TaTi2 (No. 65); SevenNet-l3i5 (machine-learned potential) (remark: doubtful: it relaxed to a cell whose proportions differ from the given one's by over 8%); unit cell volume 210.4 Å³; number of formula units Z 4; volume per atom 17.53 Å³
MgBr2 (No. 164); r2SCAN+U; unit cell volume 83.94 Å³; number of atoms in the cell 3
Ba3ZrNb2O9 (No. 164); r²SCAN; unit cell volume (15 atoms) 211.9 Å³; volume per atom 14.13 Å³
Ba2Mg2BiSbH2 (P21/m); GGA-PBEsol; unit cell volume (Z = 2) 397.1 Å³
ordered Zn0.25Hg0.75Se (No. 215); PET-OMat-S (machine-learned potential); unit cell volume (8 atoms) 231.0 Å³
NiTiTeO6 (P42nm); r2SCAN+U; unit cell volume (18 atoms) 193.5 Å³
VTaC2 (No. 174); MACE-MPA-0 (machine-learned potential); unit cell volume 132.7 Å³; number of atoms in the cell 12
Sc6In2N (Fm-3m); r²SCAN; unit cell volume (36 atoms) 732.5 Å³; volume per atom 20.35 Å³
ScSbSeTe2 (No. 44); GGA-PBEsol; unit cell volume 546.3 Å³; number of formula units Z 4
Zr3TiRh4 (P4/mmm); r²SCAN; unit cell volume 135.0 Å³; number of formula units Z 1
Ag3In3AuSb (No. 25); GGA-PBEsol; unit cell volume (8 atoms) 168.5 Å³; volume per atom 21.06 Å³
WBO4 (I-4); r2SCAN+rVV10; unit cell volume 176.9 Å³; number of atoms in the cell 12; volume per atom 14.74 Å³